{"formula": "orthorhombic Cs2CaTeS", "sg": "Ima2", "xc": "HSE12", "unit cell volume (20 atoms) [Å³]": 889.0}
{"formula": "tetragonal GeS2", "sg": "I-42d", "xc": "GGA-PBE", "cell volume V [Å³]": 307.5, "number of formula units Z": 4}
{"formula": "orthorhombic Hf3Co6Al2In", "sg": "Immm", "xc": "MACE-MPA-0 (machine-learned potential)", "volume of the conventional unit cell (Z = 2) [Å³]": 337.1}
{"formula": "Mo4Rh8CoNi3", "sg": "Cm", "xc": "MACE-MPA-0 (machine-learned potential)", "unit cell volume (32 atoms) [Å³]": 436.5}
{"formula": "ZnVAlO4", "sg": "Imma", "xc": "CHGNet 0.3.0 (machine-learned potential)", "unit-cell volume (Z = 4) [Å³]": 294.1}
{"formula": "trigonal GeBi3SbSe7", "sg": "P3m1", "xc": "rev-vdW-DF2", "cell volume V [Å³]": 329.6, "number of formula units Z": 1}
{"formula": "antiperovskite Y3InC", "xc": "r²SCAN", "cell volume V [Å³]": 119.0, "number of formula units Z": 1, "volume per atom [Å³]": 23.80}
{"formula": "orthorhombic YAl4N5", "sg": "Immm", "xc": "PET-OMAD-S (machine-learned potential)", "volume of the conventional unit cell (Z = 2) [Å³]": 193.0}
{"formula": "orthorhombic NiMo2O7", "sg": "Pbcn", "xc": "r2SCAN+U+rVV10", "unit cell volume (40 atoms) [Å³]": 460.4}
{"formula": "monoclinic Na2AgI4", "sg": "Cm", "xc": "r²SCAN", "cell volume V [Å³]": 1016, "number of atoms in the cell": 28}
{"formula": "rhombohedral InGaMgO4", "sg": "R3m", "xc": "SCAN+rVV10", "cell volume V (hexagonal axes, 21 atoms) [Å³]": 242.2}
{"formula": "tetragonal MgBeSnPbP4", "sg": "I-4", "xc": "HSE06", "unit-cell volume (Z = 2) [Å³]": 362.5}